compound  space group  method  result
intermetallic Ti₈Co₃Al₄  #115  r²SCAN  cell volume V 231.4 Å³; number of atoms in the cell 15
ZnCr₄AsS₄  #156  r²SCAN  cell volume V (Z = 1) 170.6 Å³; volume per atom 17.06 Å³
Ca₈BiAs₃O₂  #38  GGA-PBEsol  cell volume V 649.7 Å³; number of atoms in the cell 28
ErNbO2  R-3m  GGA-PBEsol  cell volume V (hexagonal axes) 141.0 Å³; number of formula units Z 3; volume per atom 11.75 Å³